Simulation summary

Crystal  Symmetry  Theory  Result
stannite-type CuZn2InS4  -  HSE  computed least direct gap 2.05 eV
KBe2ScCl8  R-3  HSE  computed least direct gap 4.39 eV; computed band gap with spin-orbit coupling 4.36 eV